First-principles data

crystal; space group; method; undoped Seebeck coefficient with scattering by density of states (600 K) [μV/K]; undoped Seebeck coefficient with scattering by density of states (900 K) [μV/K]
BaPdS2; Cmcm; HSE06 with spin–orbit coupling; -965; -635